Calculations on C10H14O3S2 [P21] with r²SCAN+rVV10 yield a S 3p orbital occupancy per atom of 3.4 and a mean energy of the filled sulfur 3p states measured from the valence band edge of -3.54 eV. With r²SCAN, we obtain for Nb₅Ge₂As [I4/mcm, #140] a Nb 4d orbital occupancy per atom of 4.3, an occupied Nb 4d band centre relative to E_F of -2.75 eV, a Ge 4s orbital occupancy per atom of 1.2, an occupied Ge 4s band centre relative to E_F of -10.14 eV, a Ge 4p orbital occupancy per atom of 2.8 and an occupied Ge 4p band centre relative to E_F of -4.22 eV. With r²SCAN+rVV10, we obtain for K₂MnSb₂Se₆ [C2/m, #12] a Sb 5p orbital occupancy per atom of 2.4, a Se 4p orbital occupancy per atom of 4.7 and an occupied Se 4p band centre relative to E_F of -2.71 eV. Calculations on C₉H₅ClN₂O₂ [P1̄, #2] with r²SCAN+rVV10 yield a C 2p orbital occupancy per atom of 2.5, a mean energy of the filled carbon 2p states measured from the valence band edge of -5.91 eV, a H 1s orbital occupancy per atom of 0.6, a mean energy of the filled hydrogen 1s states measured from the valence band edge of -6.36 eV, an O 2p orbital occupancy per atom of 4.1 and a mean energy of the filled oxygen 2p states measured from the valence band edge of -5.65 eV. With r²SCAN+rVV10, we obtain for C₁₂H₈BrCuN₂ [P1̄, #2] a N 2p orbital occupancy per atom of 3.2, a mean energy of the filled nitrogen 2p states measured from the valence band edge of -6.06 eV, a H 1s orbital occupancy per atom of 0.6, a mean energy of the filled hydrogen 1s states measured from the valence band edge of -7.37 eV, a Cu 3d orbital occupancy per atom of 9.7 and a mean energy of the filled copper 3d states measured from the valence band edge of -1.02 eV. Calculations on Bi₂NiRhO₈ (bismuth nickel rhodium oxide) [P2/m, #10] with r²SCAN+U yield a Rh 4d orbital occupancy per atom of 6.9, an occupied Rh 4d band centre relative to E_F of -3.66 eV, an O 2p orbital occupancy per atom of 4.9 and an occupied O 2p band centre relative to E_F of -3.57 eV. Calculations on Ca₂Pd₂Si (calcium palladium silicide) [C2/c, #15] with r²SCAN yield a Pd 4d orbital occupancy per atom of 9.5, an occupied Pd 4d band centre relative to E_F of -3.57 eV, a Si 3p orbital occupancy per atom of 3.4 and an occupied Si 3p band centre relative to E_F of -3.03 eV. With r²SCAN+rVV10, we obtain for C₄H₁₂Cl₄S₂Sn [P2₁/c, #14] a S 3p orbital occupancy per atom of 4.0, a Cl 3p orbital occupancy per atom of 5.5 and a mean energy of the filled chlorine 3p states measured from the valence band edge of -1.31 eV. With r²SCAN+rVV10, we obtain for KTl₃Th₂Te₆ (potassium thallium thorium telluride) [C2/m, #12] a Th 5f orbital occupancy per atom of 0.6, a mean energy of the filled thorium 5f states measured from the valence band edge of -1.46 eV, a Te 5s orbital occupancy per atom of 1.7, a mean energy of the filled tellurium 5s states measured from the valence band edge of -10.52 eV, a Te 5p orbital occupancy per atom of 4.5 and a mean energy of the filled tellurium 5p states measured from the valence band edge of -2.03 eV. Calculations on Ca₂HfSnN₄ (calcium hafnium tin nitride) [P2/m, #10] with r²SCAN yield a Hf 5d orbital occupancy per atom of 1.9, a mean energy of the filled hafnium 5d states measured from the valence band edge of -2.85 eV, a Sn 5s orbital occupancy per atom of 1.0, a mean energy of the filled tin 5s states measured from the valence band edge of -8.00 eV, a Sn 5p orbital occupancy per atom of 1.2 and a mean energy of the filled tin 5p states measured from the valence band edge of -3.63 eV. With r²SCAN, we obtain for BaNiSi [Pnma] a Ba 5p orbital occupancy per atom of 6.0, an occupied Ba 5p band centre relative to E_F of -13.81 eV, a Ni 3d orbital occupancy per atom of 8.9, an occupied Ni 3d band centre relative to E_F of -2.01 eV, a Si 3p orbital occupancy per atom of 3.6 and an occupied Si 3p band centre relative to E_F of -2.32 eV. With r²SCAN, we obtain for intermetallic Ta₂VRu₃ [Cmmm, #65] a Ta 5d orbital occupancy per atom of 3.8, an occupied Ta 5d band centre relative to E_F of -3.22 eV, a V 3d orbital occupancy per atom of 3.7, an occupied V 3d band centre relative to E_F of -2.92 eV, a Ru 4d orbital occupancy per atom of 7.3 and an occupied Ru 4d band centre relative to E_F of -3.39 eV. Calculations on C₅H₇NO₅S [P2₁/c, #14] with r²SCAN+rVV10 yield a N 2p orbital occupancy per atom of 3.3, a mean energy of the filled nitrogen 2p states measured from the valence band edge of -6.06 eV, a S 3p orbital occupancy per atom of 1.4 and a mean energy of the filled sulfur 3p states measured from the valence band edge of -6.75 eV. With r²SCAN, we obtain for intermetallic Ba₂InGa₃Sn₄ [P4̄m2, #115] a Ba 5p orbital occupancy per atom of 6.0, an occupied Ba 5p band centre relative to E_F of -14.47 eV, an In 5s orbital occupancy per atom of 1.3, an occupied In 5s band centre relative to E_F of -5.63 eV, an In 5p orbital occupancy per atom of 2.1 and an occupied In 5p band centre relative to E_F of -3.65 eV. Calculations on Hf [Cmcm] with r²SCAN yield a Hf 5d orbital occupancy per atom of 3.1 and an occupied Hf 5d band centre relative to E_F of -1.63 eV. With r²SCAN+rVV10, we obtain for CoVTe4 [Pmn21] a Te 5p orbital occupancy per atom of 4.2 and an occupied Te 5p band centre relative to E_F of -3.08 eV.